Ca2 Mn1 Sb2 (Cmc2₁) by r2SCAN+rVV10 → band-gap shift per unit pressure -131 meV/GPa, computed dE_g/d ln V 4.68 eV, computed direct band gap deformation potential ∂E_g,dir/∂ln V 3.91 eV, slope of ln(magnetic moment) vs. ln(volume) 0.14, hydrostatic bulk modulus 35.6 GPa